First-principles data

Within PET-OMAD-S+D3(BJ) (machine-learned potential), rock-salt rubidium fluoride is found to have a volume of the conventional unit cell of 169.3 Å³ and a number of atoms in the cell of 8.

BaCdBi2 (I4/mmm) was studied in r²SCAN+rVV10, where its cell volume V (Z = 4) equals 534.9 Å³.

CoVO₄ (I4̄) was studied in r²SCAN+U, where its unit cell volume (Z = 2) equals 235.9 Å³.

Al₂B₂SbP₃ (Fmm2) was studied in MACE-MPA-0 (machine-learned potential), where its unit cell volume equals 560.1 Å³ and its number of atoms in the cell equals 32.

Within LDA, InGaAl₂Sb₃As (Cm) is found to have a conventional cell volume of 450.0 Å³, a number of atoms in the cell of 16 and a volume per atom of 28.13 Å³.

Within PBE, Ba2HfPbO6 (P4/mmm) is found to have a volume of the unit cell of 155.5 Å³ and a number of formula units Z of 1.

Within r²SCAN+rVV10, C₁₀H₆Br₂Cl₄CuN₂ (C2/c) is found to have a unit cell volume (100 atoms) of 1467 Å³.

Within LDA, BeO (P63/m) is found to have a unit cell volume (Z = 6) of 96.47 Å³.

Within TM, Pt₂CuAl₆ (P3̄m1) is found to have a conventional cell volume (9 atoms) of 148.7 Å³.

Within SevenNet-l3i5+D3(BJ) (machine-learned potential), SiTe (silicon monotelluride) (Cmc2₁) (remark: doubtful) is found to have a conventional cell volume (Z = 4) of 221.9 Å³.

Within r²SCAN+rVV10, NaAuSe (P4/nmm) is found to have a conventional cell volume of 125.3 Å³, a number of atoms in the cell of 6 and a volume per atom of 20.88 Å³.

PtCu₈ (I4/mmm) was studied in r²SCAN, where its volume of the unit cell equals 214.6 Å³ and its number of formula units Z equals 2.